Simulation summary

## BAs with 15% BP, doped with 10^18.65 cm⁻³ Be, grown at 900 °C with anion share 0.5 and 10^−2 bar of hydrogen, annealed at 900 °C
HSE (25% exact exchange, 33% in cubic BN) defect energies in mass action results
log10 of the holes per cm³: 18.51
log10 of the solubility per cm³: 18.90
supersaturation: -0.123 eV